Computed values

rock-salt BiSm, n-type conduction
functional: DFT-HSE06
Seebeck coefficient at 300 K (doping 1e+18 per cm³): -4 μV/K
Seebeck coefficient at 300 K (doping 1e+19 per cm³): -4 μV/K
Seebeck coefficient at 300 K (doping 1e+20 per cm³): -5 μV/K
Seebeck coefficient at 300 K (doping 1e+21 per cm³): -8 μV/K